Computed values

r2SCAN+rVV10 predicts that chalcopyrite GaAgTe₂ (1 0 1) (Ag-terminated, with Te beneath, from the bulk band edges) has a surface IP of 5.02 eV.
r2SCAN meta-GGA gives YV6W in P21/m a ρ of 7.23 g/cm^3, an energy above the convex hull of competing phases of 59 meV/atom, an atomisation energy per atom of 4.98 eV atom⁻¹ and a total density of states (TDOS) at E_F of 1.21 per eV per atom.